Calculated properties

We ran r²SCAN+U on WO2F [C2/c] (T/K = 300) and found that its median free path of the heat carriers is 12 nm, its median speed of heat-carrying phonons is 4.4 km s⁻¹ and its median τ of heat-carrying phonons is 2.1 ps.
We ran r²SCAN shifted to the HSE06 gap on CaAl2Ge2O8 [P-3] and found that its zero-frequency electronic refractive index is 1.62, its high-frequency relative permittivity is 2.61, its real refractive index (589 nm) is 1.63, its Δn (long-wavelength limit) is 0.001, its birefringence (λ = 589 nm) is 0.001 and its V-number is 60. When CaAl2Ge2O8 (phase not stated) is measured, the refractive index is 1.647 (at 589 nm, greatest principal value).
When Li2Mg2PdAuGa2 [P-4m2] is calculated with r²SCAN, the partial DOS of Pd 4d states at E_F per eV and Pd atom is 0.18, the partial DOS of Au 5d states at E_F per eV and Au atom is 0.077, the partial DOS of Ga 4s states at E_F per eV and Ga atom is 0.056 and the partial DOS of Ga 4p states at E_F per eV and Ga atom is 0.64.
When Ti2CoIr2AgAl2 [P-4m2] is calculated with r²SCAN, the density of states at the Fermi level is 0.56 per eV per atom.
We ran GGA-PBEsol on ordered NaBr0.75I0.25 [Pm-3m] and found that its ε(0) is 8.
When Sr5InS6 [C2/m] is calculated with r²SCAN+rVV10, the principal EFG component V_zz at the In site is -0.136 ×10²¹ V/m², the electric field gradient asymmetry η at the indium nucleus is 0.41, the size of the In NMR quadrupolar coupling C_Q is 2.53 MHz and the highest-frequency In NQR line is 0.416 MHz.
We ran r²SCAN+U on MgVO2 [R-3m] (T/K = 600) and found that its lattice thermal conductivity (k_L) is 13 W m-1 K-1, its κ_lat without phonon-isotope scattering is 13 W m-1 K-1, its phonon thermal conductivity κ_ph in grains of size 100 nm is 9.9 W m-1 K-1, its lattice thermal diffusivity is 3.2 mm²/s, its C_V per unit volume is 3.99 MJ/(m³ K) and its heat-capacity-weighted relative anharmonic linewidth (% of phonon frequency) is 1.7.
When the (21-34) surface of La3ScO6 [R-3] (ending in LaO over LaO and O) is calculated with r²SCAN, the occupied surface-state energy relative to the VBM is 0.44 eV, the surface LUMO depth below the bulk conduction band minimum is 1.04 eV and the mean in-plane tensile surface stress is 0.2 N/m.
We ran r²SCAN on Sr4Al3Sn [Pmm2] and found that its occupation n_3p per Al atom is 2.9, its DOS-weighted average of E − E_F over occupied Al 3p states is -1.42 eV, its occupation n_5s per Sn atom is 1.5, its DOS-weighted average of E − E_F over occupied Sn 5s states is -7.16 eV, its occupation n_5p per Sn atom is 3.7 and its DOS-weighted average of E − E_F over occupied Sn 5p states is -1.77 eV.
When Mg4NiAu2 [R-3m] is calculated with r²SCAN, the C11 is 126 GPa, the C12 is 62.4 GPa, the C13 is 51.6 GPa, the C33 is 121 GPa, the C44 is 35.3 GPa and the C14 is -5.9 GPa.
When Ca2IrPd3Ga4 [P-4m2] is calculated with r²SCAN, the occupation n_5d per Ir atom is 8.2, the DOS-weighted average of E − E_F over occupied Ir 5d states is -2.61 eV, the occupation n_4d per Pd atom is 9.3, the DOS-weighted average of E − E_F over occupied Pd 4d states is -3.63 eV, the occupation n_4s per Ga atom is 1.3 and the DOS-weighted average of E − E_F over occupied Ga 4s states is -6.70 eV.
When Nb3Fe8In [P3m1] is calculated with r²SCAN, the B_0 is 152 GPa.